DFT results

We ran r2SCAN with HSE06 band edges on a S-for-F substitution in Ba2TiOF6 (space group Cc) (Wyckoff position 4a (0.06, 0.41, 0.18)) (remark: further charges may be stable) and found that its triple donor level (+3/+2) above Ev is 2.02 eV, its triple donor level (+3/+2) below Ec is 3.85 eV, its double donor level (+2/+1) above Ev is 2.38 eV, its double donor level (+2/+1) below Ec is 3.48 eV, its transition level (+1/-1) above Ev is 3.56 eV and its transition level (+1/-1) below Ec is 2.31 eV.
We ran HSE on a Te-site vacancy in Be2TeSe (space group I-42d) and found that its double donor level (+2/+1) above Ev is 1.57 eV, its double donor level (+2/+1) below Ec is 1.38 eV, its donor level (+1/0) above Ev is 1.72 eV, its donor level (+1/0) below Ec is 1.23 eV, its transition level (0/-2) above Ev is 2.44 eV and its transition level (0/-2) below Ec is 0.51 eV.
When a Tm-for-Y substitution in YWN3 (space group C2/c) (4e (0, 0.09, 0.25)) is calculated with r2SCAN with HSE06 band edges (remark: 4f levels left out), the donor level (+1/0) above Ev is 0.01 eV and the donor level (+1/0) below Ec is 3.37 eV.
We ran HSE on a Se-site vacancy in Hg4SeS3 (space group Pmn21) (remark: further charges may be stable) and found that its double donor level (+2/+1) above Ev is 0.31 eV, its double donor level (+2/+1) below Ec is 0.00 eV, its donor level (+1/0) above Ev is 0.31 eV and its donor level (+1/0) below Ec is 0.00 eV.
We ran r2SCAN with HSE06 band edges on a Hf-for-Zr substitution in orthorhombic-I ZrO2 (remark: further charges may be stable) and found that its transition level (+2/0) above Ev is 0.67 eV and its transition level (+2/0) below Ec is 4.71 eV.
When a P-site vacancy in ZnSiAsP (space group Cc) is calculated with DD-RSH-CAM, the donor level (+1/0) above Ev is 0.87 eV, the donor level (+1/0) below Ec is 0.97 eV, the acceptor level (0/-1) above Ev is 0.96 eV and the acceptor level (0/-1) below Ec is 0.88 eV.
When a Te-for-As substitution in Ba3Si2As4 (space group C2/c) (Wyckoff position 8f (0.24, 0.43, 0.25)) is calculated with r2SCAN+rVV10 with HSE06 band edges, the donor level (+1/0) above Ev is 1.31 eV and the donor level (+1/0) below Ec is 0.02 eV.
We ran DD-RSH-CAM on La on Sr's site in Sr4RhTaO8 (space group Cmmm) (site 4i at 0 0.35 0) and found that its donor level (+1/0) above Ev is 3.66 eV, its donor level (+1/0) below Ec is 1.49 eV, its acceptor level (0/-1) above Ev is 4.27 eV and its acceptor level (0/-1) below Ec is 0.89 eV.
When a F-for-S substitution in Cu2CdSnTe3S (space group Cm) is calculated with r2SCAN+rVV10 with HSE06 band edges, the transition level (+1/-1) above Ev is 0.44 eV and the transition level (+1/-1) below Ec is 0.28 eV.
When As on the Cu site in KCu4AsS4 (space group P21) (Wyckoff position 2a (0.42, 0.12, 0.87)) is calculated with HSE, the double acceptor level (-1/-2) above Ev is 1.55 eV and the double acceptor level (-1/-2) below Ec is 0.70 eV.
We ran r2SCAN with HSE06 band edges on a Nb-for-Ti substitution in orthorhombic Y2TiO5 (space group Pnma) and found that its donor level (+1/0) above Ev is 4.17 eV and its acceptor level (0/-1) above Ev is 4.87 eV.
When a Tb-for-Li substitution in LiGaW2O8 (space group P2/c) is calculated with DD-RSH-CAM (remark: 4f levels left out), the double donor level (+2/+1) above Ev is 4.32 eV, the double donor level (+2/+1) below Ec is 1.58 eV, the donor level (+1/0) above Ev is 4.89 eV and the donor level (+1/0) below Ec is 1.01 eV.